DFT results

- Ca3Pt2Sb3 [Cmcm]: DFT (r2SCAN) average Bader volume of Ca 14.4 Å³, average Bader volume of Pt 29.0 Å³, average Bader volume of Sb 31.0 Å³
- Fd-3m ZrW2(111) on R3m InSe(0001): r2SCAN+rVV10 minimum atom–atom distance between film and substrate 2.44 Å, interfacial dipole -1.61 eV
- YZn3N3 [P63/mmc]: DFT (r2SCAN) orientationally averaged effective hole mass (harmonic average) 0.379 m0
- Bi24Ga7AlO48 [Cm]: r2SCANh E_form -1.4 eV atom⁻¹
- Cu2ZnIn2S5 [Cm]: HSE06+SOC intrinsic carrier concentration at 600 K 3.3e+14 cm^-3, intrinsic carrier concentration at 900 K 2.6e+16 cm^-3
- C4Cl3CoO4Si [R3], +1.5% uniaxial strain along [11-20], other dimensions held: DD-PBE0 calculated minimum vertical band gap 7.506 eV
- Mg14NbBi [P-6m2], neutral Mg-site vacancy (next to 12 Mg), 48-site supercell, all Δμ = 0 relative to the elemental phases: DFT (r2SCAN) E_form 0.6 eV
- Mg2Ti3O8 [P63mc], Mg antisite on the Ti site: hybrid DFT (HSE06) trap level E_t − E_v (0/−1) 1.20 eV, trap depth E_c − E_t (0/−1) 3.20 eV, trap level E_t − E_v (−1/−2) 1.50 eV, trap depth E_c − E_t (−1/−2) 2.89 eV